Y3Pt7Ge2 (Cmmm, orthorhombic) / r²SCAN / occupation n_4d per Y atom: 2.0 / E_F-referenced center of mass of the occupied Y 4d partial DOS: -3.34 eV / occupation n_5d per Pt atom: 9.0 / E_F-referenced center of mass of the occupied Pt 5d partial DOS: -3.68 eV / occupation n_4s per Ge atom: 1.4 / E_F-referenced center of mass of the occupied Ge 4s partial DOS: -9.98 eV